Calculated properties

According to DFT-r2SCAN, Ti₂C (Cmcm, no. 63) (keeping the Ti₂O lattice) has a mean distance to the nearest neighbour of 2.030 Å and a mean distance from the C site to its 6 nearest neighbours of 2.096 Å.
At the DFT-r2SCAN level, the (101) surface plane of Nb₂WSi₂ (P4/mbm, no. 127) (thickness t = 9.3 Å) shows a mean distance to the nearest neighbour of 2.484 Å, a distance between the film's outermost nuclei of 8.668 Å and a shortest distance between two atoms of 2.360 Å.
According to DFT-HSE06, the (010) surface plane of Sr₂CaP₄ (Fdd2, no. 43) (thickness t = 12.8 Å) has a mean distance to the nearest neighbour of 2.558 Å, a distance between the film's outermost nuclei of 11.42 Å and a shortest distance between two atoms of 2.210 Å.
At the DFT-PBEsol level, FePt4Ni4 (I4/mmm) (-2.4% uniaxial strain along [100], other dimensions held) shows a mean distance to the nearest neighbour of 2.466 Å, a shortest distance from Ni to its first shell of neighbours of 2.460 Å and a longest distance from Ni to its first shell of neighbours of 2.696 Å.
According to DFT-HSE06, Pb₃Ta₂O₈ (R-3m, no. 166) (keeping the Ba₃Ta₂O₈ lattice) has a mean distance to the nearest neighbour of 1.981 Å and a mean distance from the Pb site to its first shell of neighbours of 2.602 Å.
At the r2SCAN+rVV10 level, Y₂AlInBr₈ (P-1, no. 2) (keeping the Y₂AlInI₈ lattice) shows a mean distance to the nearest neighbour of 2.872 Å and a mean distance from the Br site to its 3 nearest neighbours of 3.068 Å.
According to DFT-PBEsol, a (100) film of AgNiO2 (about 10 Å thick (on the ordered crystal's own axes), with Se for the outermost O) has a mean distance to the nearest neighbour of 1.974 Å, a height between the outermost atoms of 10.66 Å and a distance from a replaced site to the nearest atom of the rest of the film of 2.329 Å.
According to DFT-r2SCAN, AcAgOSe (P4/nmm, no. 129) (biaxially strained by +1.5% in the (110) plane, cell otherwise fixed) has a mean distance to the nearest neighbour of 2.642 Å, a shortest distance from Ag to its first shell of neighbours of 2.795 Å and a longest distance from Ag to its first shell of neighbours of 3.045 Å.
According to DFT-PBEsol, CdCN₂ (R-3m, no. 166) (+1.5% strain along the [1-100] axis, no transverse cell relaxation) has a mean distance to the nearest neighbour of 1.519 Å, a shortest distance from N to its first shell of neighbours of 1.237 Å and a longest distance from N to its first shell of neighbours of 1.237 Å.
At the DFT-r2SCAN level, Co₂HfSi₂ (I4/mmm, no. 139) (biaxially strained by +2% in the (110) plane, cell otherwise fixed) shows a mean distance to the nearest neighbour of 2.371 Å, a shortest distance from Hf to its first shell of neighbours of 2.873 Å and a longest distance from Hf to its first shell of neighbours of 3.070 Å.
At the DFT-r2SCAN level, the (10-10) surface plane of CaMgAl (P-62m, no. 189) (thickness t = 13.5 Å) shows a mean distance to the nearest neighbour of 3.000 Å, a distance between the film's outermost nuclei of 12.28 Å and a shortest distance between two atoms of 2.867 Å.
According to r2SCAN+rVV10, TiSnPtS₆ (P-31c, no. 163) (keeping the HfSnPtS₆ lattice) has a mean distance to the nearest neighbour of 2.430 Å and a mean distance from the Ti site to its 6 nearest neighbours of 2.472 Å.
According to DFT-r2SCAN, Ta6V2Pd (Immm) (+1.5% uniaxial strain along [010], other dimensions held) has a mean distance to the nearest neighbour of 2.763 Å, a shortest distance from Ta to its first shell of neighbours of 2.754 Å and a longest distance from Ta to its first shell of neighbours of 3.298 Å.
At the HSE06+D3 level, Xe (P6₃/mmc, no. 194) (biaxially strained by -3.6% in the (0001) plane, cell otherwise fixed) shows a mean distance to the nearest neighbour of 4.509 Å, a shortest distance from Xe to its first shell of neighbours of 4.509 Å and a longest distance from Xe to its first shell of neighbours of 4.619 Å.
According to HSE06+D3, an ultrathin sheet of Hf₃SnSe₈ (P2/m, no. 10) (1-layer-thick film) has a mean distance to the nearest neighbour of 2.671 Å, a height between the outermost atoms of 3.136 Å, a lattice constant a of 6.519 Å and a lattice constant b of 7.549 Å.
According to DFT-HSE06, GeSiO₃ (Pm-3m, no. 221) (keeping the GeTiO₃ lattice) has a mean distance to the nearest neighbour of 2.079 Å and a mean distance from the Si site to its 6 nearest neighbours of 1.920 Å.